formula, symmetry, system, measured, functional, cohesive energy (E_c) [eV/atom]
antifluorite sodium telluride, -, r2SCAN+rVV10 optimized structure, cohesive energy 2.52 eV per atom (heats of formation), diffusion Monte Carlo, 2.69
tantalum trichloride (TaCl₃), "C2/m, #12", -, -, DFT (r2SCAN), 4.36